Simulation summary

GeS/MoTeS bilayer by HSE06 with r²SCAN's spin-orbit shift -> computed E$_{g}$(MoTeS) 1.49 eV, computed E$_{g}$(GeS) 2.38 eV
MoSe$_{2}$/HfNCl bilayer by HSE06 with r²SCAN's spin-orbit shift -> computed E$_{g}$(HfNCl) 3.37 eV, computed E$_{g}$(MoSe$_{2}$) 1.79 eV
ZrSeS/MoTeSe bilayer by HSE06 with r²SCAN's spin-orbit shift -> computed E$_{g}$(MoTeSe) 1.592 eV, computed E$_{g}$(ZrSeS) 1.376 eV
PtTe2 on PtS2 by HSE06 with r²SCAN's spin-orbit shift -> computed E$_{g}$(PtS$_{2}$) 2.62 eV, computed E$_{g}$(PtTe$_{2}$) 0.646 eV
PtSeS/HfSe$_{2}$ bilayer by HSE06 with r²SCAN's spin-orbit shift -> computed E$_{g}$(HfSe$_{2}$) 1.132 eV, computed E$_{g}$(PtSeS) 2.111 eV
Mo$_{0.5}$W$_{0.5}$Te$_{2}$/ZrS$_{2}$ bilayer by HSE06 with r²SCAN's spin-orbit shift (remark: unreliable, as it has next to no gap) -> computed E$_{g}$(ZrS$_{2}$) 1.981 eV, computed E$_{g}$(Mo$_{0.5}$W$_{0.5}$Te$_{2}$) 1.286 eV
PtSeTe/WTeS bilayer by HSE06 with r²SCAN's spin-orbit shift -> computed E$_{g}$(WTeS) 1.649 eV, computed E$_{g}$(PtSeTe) 1.131 eV
BiOCl on ZrS2 by HSE06 with r²SCAN's spin-orbit shift -> computed E$_{g}$(ZrS$_{2}$) 1.98 eV, computed E$_{g}$(BiOCl) 3.51 eV